{"compound": "Zn4S3O", "space_group": "P6_3mc, No. 186", "method": "PBEsol", "volume [Å³/atom]": 17}
{"compound": "MnGeO", "space_group": "P1", "method": "r2SCAN", "mean Bader basin volume (Mn) [Å³]": 11.1, "mean Bader basin volume (Ge) [Å³]": 20.5, "mean Bader basin volume (O) [Å³]": 13.0}
{"compound": "Ti4Ge3Si", "space_group": "P21/m", "system": "Ge and Si on each other's sites, charge: 0", "method": "r2SCAN", "energy to exchange two nearby atoms [eV]": -0.04}
{"compound": "Sr2CaLaTe4", "space_group": "P2/m, No. 10", "method": "r²SCAN+rVV10", "quadrupole coupling size (La) [MHz]": 3.32, "highest NQR line (La) [MHz]": 0.657}
{"compound": "Zn7S5SeTe", "space_group": "R3m, No. 160", "method": "OFR2", "density of states within about 0.4 eV of the Fermi level [states/eV per atom]": 0.136}
{"compound": "Y2AlCrO6", "space_group": "P21/c", "method": "r²SCAN+U", "electrons per atom (filled shells, Y 4d)": 1.2, "band centre from the valence band top (filled shells, Y 4d) [eV]": -3.67, "electrons per atom (filled shells, Al 3p)": 0.6, "band centre from the valence band top (filled shells, Al 3p) [eV]": -4.73, "electrons per atom (filled shells, Cr 3d)": 4.1, "band centre from the valence band top (filled shells, Cr 3d) [eV]": -2.23}
{"compound": "MgAg7", "space_group": "Fm-3m, No. 225", "method": "r2SCAN", "volume [Å³/atom]": 17}
{"compound": "delta-MoN", "space_group": "P63mc", "system": "Fe substituting for Mo (site 1 of 2), 1 in 16", "method": "BLYP", "density of states within about 0.4 eV of the Fermi level [states/eV per atom]": 0.426, "spin polarisation near the Fermi level [%]": 1.42, "net spin moment of the cell [μB]": 1.895, "largest spin moment on one atom [μB]": 2.376}
{"compound": "I4/mmm NbPd3(112) on P-3m1 BaMg2Sb2(0001)", "method": "r²SCAN+rVV10 with HSE06 band edges", "remark": "this method failed a lab check: a barrier's change between two metals on one substrate", "electron barrier [eV]": 0.208, "hole barrier [eV]": 0.958}
{"compound": "calcium dihydrogen phosphate", "space_group": "P-1, No. 2", "method": "r2SCAN", "elastic constant (C44) [GPa]": 36.3, "elastic constant (C55) [GPa]": 39.8, "elastic constant (C66) [GPa]": 31.0, "elastic constant (C14) [GPa]": 1.4, "elastic constant (C15) [GPa]": -2.7, "elastic constant (C16) [GPa]": 3.8}
{"compound": "Sr2Co2GeSi", "space_group": "P4mm", "method": "vdW-DF2", "reflectance at 589 nm [%]": 39.82, "refractive index at 589 nm": 2.037, "extinction coefficient at 589 nm": 2.078, "refractive index at 193 nm": 1.514, "extinction coefficient at 193 nm": 1.386}
{"compound": "Sc6Ru2Al", "space_group": "Immm, No. 71", "method": "r2SCAN", "states at the Fermi level per eV per atom of its element (Sc 3d)": 0.77, "states at the Fermi level per eV per atom of its element (Ru 4d)": 0.33, "states at the Fermi level per eV per atom of its element (Al 3p)": 0.31}
{"compound": "α-NbPt3", "method": "r2SCAN", "remark": "without LO-TO splitting", "highest zone-center phonon [cm-1]": 191}
{"compound": "Ba3Ag2Bi4", "space_group": "C2/m", "method": "r²SCAN+rVV10", "plasma frequency [eV]": 1.01, "rms Fermi velocity [×10⁵ m/s]": 4.02, "resistivity times mean free path [×10⁻¹⁶ Ω m²]": 210, "lowest plasma frequency [eV]": 0.47, "highest plasma frequency [eV]": 1.22, "resistivity times mean free path along best axis [×10⁻¹⁶ Ω m²]": 155}
{"compound": "Rb2Ce2PuS6", "space_group": "C2/m, No. 12", "method": "r²SCAN+rVV10", "remark": "One compound that might be among its lowest competing phases, CePu2S5 (structure by analogy, space group Pna2_1, with 32 atoms in its primitive cell), went uncalculated, so the energy above the hull may be too low", "energy above hull [meV/atom]": 23}
{"compound": "RbPuTe2", "space_group": "R-3m, No. 166", "method": "r²SCAN+rVV10", "sizes of spin moments (with spin-orbit coupling, Pu) [μB]": 4.79, "net spin moment (with spin-orbit coupling) [μB per formula unit]": 4.86}
{"compound": "PbGe4C", "space_group": "P3m1, No. 156", "system": "using the SnGe4C cell parameters", "method": "HSE06", "lowest optical phonon at the zone centre (negative if imaginary) [cm⁻¹]": 34.19}
{"compound": "ordered Cd0.6Hg0.4Se", "space_group": "Cm, No. 8", "system": "neutral interstitial Se, 30-atom simulation cell", "method": "HSE06", "calculated widest gap near the Fermi level [eV]": 0.550, "calculated gap between filled and empty levels [eV]": 0.550}
{"compound": "BaSrPdMg", "space_group": "R3m", "method": "PBEsol", "remark": "without LO-TO splitting", "highest zone-center phonon [cm-1]": 260}
{"compound": "calcium zirconium oxide", "space_group": "R-3, No. 148", "experiment": "CaZrO3 (orthorhombic perovskite, Pnma): refractive index = 2.05 (at 589 nm, least principal value)", "method": "PBEsol", "long-wavelength refractive index (mean over directions)": 2.035, "birefringence (extraordinary less ordinary index)": -0.141}
{"compound": "BaNiC2", "space_group": "Amm2", "method": "r²SCAN+SOC", "valence spin splitting [meV]": 120, "conduction spin splitting [meV]": 36}
{"compound": "Fe9Ge", "space_group": "C2/m", "system": "+1.6% uniaxial strain along [001]", "method": "r2SCAN", "magnetic moment [μB/atom]": 2.2}
{"compound": "Zn3Te2Se", "space_group": "Cc, No. 9", "method": "r²SCAN+rVV10", "elastic constant (C11) [GPa]": 98.8, "elastic constant (C12) [GPa]": 39.1, "elastic constant (C13) [GPa]": 32.3, "elastic constant (C22) [GPa]": 98.4, "elastic constant (C23) [GPa]": 32.6, "elastic constant (C33) [GPa]": 105}
{"compound": "RbNiCoCl6", "space_group": "P312, No. 149", "method": "r²SCAN+U+rVV10 shifted to the HSE06 gap", "refractive index at long wavelengths": 1.85, "electronic permittivity": 3.41, "refractive index at 589 nm": 1.92, "birefringence at long wavelengths": 0.057, "birefringence at 589 nm": 0.078, "Abbe number": 14}